Calculated properties

When trigonal Li$_2$ZrF$_6$ is calculated with r2SCAN+rVV10, the unit-cell volume is 96.93 Å³ and the number of atoms in the cell is 9. We ran HSE06 on Zn$_2$P$_2$Se$_6$ (space group R$\bar{3}$, #148) and found that its unit-cell volume (hexagonal axes, 30 atoms) is 773.1 Å³. When NbMnSb (space group F-43m) is calculated with GGA-PBE, the unit-cell volume (Z = 4) is 222.0 Å³. We ran GGA-PBE on CsNaSe (space group P4/nmm, #129) and found that its unit-cell volume is 208.2 Å³, its number of atoms in the cell is 6 and its volume per atom is 34.69 Å³. When Na$_4$NiO$_4$ (space group P$\bar{1}$, #2) is calculated with r²SCAN, the unit-cell volume (18 atoms) is 231.8 Å³. When ZrTi3Si4 (space group Pm) is calculated with GGA-PBE, the unit-cell volume is 125.5 Å³ and the number of atoms in the cell is 8. We ran GGA-PBEsol on cubic CsPbBr$_3$ and found that its unit-cell volume is 203.5 Å³ and its number of atoms in the cell is 5. We ran GGA-PBEsol on Sb$_3$GaP$_4$ (space group Cm, #8) and found that its unit-cell volume is 340.6 Å³ and its number of atoms in the cell is 16.